Calculated properties

triclinic Cu1 Mo4 (space group P-1, No. 2)
functional: PBEsol+DMFT
γ_el: 11.470 mJ/(mol K²)

cubic Cs2 Er1 F6 Na1 (space group Fm-3m, No. 225)
functional: r2SCAN, quasi-harmonic to first order, at constant pressure, with the electrons' part, if any
C_P (r²SCAN, T = 300 K): 239 J/(mol K)